DFT results

At the r2SCAN level, TiNiLa₂S₅ [#36] shows an elastic modulus c11 of 157 GPa, an elastic modulus c12 of 50.3 GPa, an elastic modulus c13 of 56.5 GPa, an elastic modulus c22 of 118 GPa, an elastic modulus c23 of 58.6 GPa and an elastic modulus c33 of 136 GPa.

At the r2SCAN+rVV10 with HSE06 band edges level, F4̄3m AlSb(110) covered by I4̄2d AgAlS₂(101) shows a valence-band edge of AgAlS₂ above that of AlSb of -1.43 eV and a conduction-band edge of AgAlS₂ above that of AlSb of 0.207 eV.

According to r2SCAN, Sr2YNbO6 [P21/c] has a u_rms(Sr) along a at 298 K of 0.086 Å, an rms vibrational amplitude of Sr in the b direction at 298 K of 0.089 Å, a u_rms of Sr along c at 298 K of 0.088 Å, a u_rms(Y) along a at 298 K of 0.064 Å, an rms vibrational amplitude of Y in the b direction at 298 K of 0.063 Å and a u_rms of Y along c at 298 K of 0.065 Å.

According to r2SCAN+rVV10, amorphous La₀.₆₁Al₀.₃₉O₁.₁₈₆N₀.₂₀₉ (remark: a learned potential made the glass) has a volumetric mass density of 5.33 g cm⁻³.

At the r2SCAN level, ordered Ba₂Sr₀.₂₅Ca₀.₇₅WO₆ [#2] shows a V/N of 15.1 Å^3/atom.

At the r2SCAN+rVV10 shifted to the HSE06 gap level, IrNbSe₄ [#8] shows a calculated onset–gap separation (E_onset − E_gap) of 0.14 eV, a direct absorption onset at α = 10 μm⁻¹ of 1.12 eV, an optical absorption coefficient for vertical transitions at a wavelength of 589 nm of 15 per μm and a η_max of an ideal 0.5 μm thick solar cell (direct transitions only) of 20.0 %.

According to r2SCAN+U+rVV10 shifted to the HSE06 gap, C4H20MnN2O10S2 [P-1] has a n (λ = 589 nm, E at 37° to c) of 1.59, a refractive index n at 23° from [010] (λ = 589 nm) of 1.64 and a n(589 nm) at 6° from the a axis of 1.64.

At the r2SCAN level, MoTi₂Si₂N₆ [#164] shows a net spin moment of 0.00 μB/atom.

At the r2SCAN+U level, UMnO₄ [#74] shows a lowest optical phonon frequency ω_opt(Γ) of 41 cm⁻¹.

At the r2SCAN level, Ir₃ZrLa₂Ge₄ [#115] shows an interband imaginary permittivity ε″ at 3 eV of 12 and an interband imaginary permittivity ε″ at 5 eV of 9.4.

At the r2SCAN+rVV10 level, Pu₂MgK₂Se₆ [#12] shows a magnetic polarization J of 0.28 T.

According to r2SCAN+U+rVV10, C₇H₉CoNO₇ [#2] has a N 2p electron count per atom (filled states) of 3.6, a normalized first moment of the occupied N 2p projected density of states about the VBM of -4.66 eV, a H 1s electron count per atom (filled states) of 0.5, a normalized first moment of the occupied H 1s projected density of states about the VBM of -6.93 eV, a Co 3d electron count per atom (filled states) of 7.2 and a normalized first moment of the occupied Co 3d projected density of states about the VBM of -2.20 eV.

According to r2SCAN+U and HSE06, MnSbO₄ [#65] has a total (electronic + ionic) dielectric constant of 10.6.

At the r2SCAN level, InPd₂Zr₂ [#136] shows a density of states at the Fermi level of 0.58 per eV per atom.

At the r2SCAN level, RhDySr₃O₆ [#167] (for T = 300 K) shows a median mean free path of heat carriers of 28 nm, a median group velocity of heat-carrying phonons of 2.9 km s⁻¹ and a κ-weighted median phonon relaxation time of 8.3 ps.

According to r2SCAN, Eu₃Ba₃NaSi₆O₂₀ [#40] has an electric field gradient V_zz at Na of -0.73 ×10²¹ V/m², a Na quadrupolar asymmetry parameter η_Q of 0.49, a magnitude of the Na quadrupole coupling constant of 1.83 MHz and a highest pure quadrupole resonance frequency of sodium of 0.950 MHz.